DFT results

At the the learned potential PET-MAD, at its own relaxed structure and not DFT's level, TaGa2Ge2 (P-1, No. 2) shows an equilibrium volume predicted by a machine-learned interatomic potential of 17.63 Å3/atom, a MLIP formation energy (MLIP-relaxed structures) of 0.020 eV/atom and a ML-potential decomposition energy (negative if stable, all structures relaxed with the same potential) of 199 meV atom⁻¹.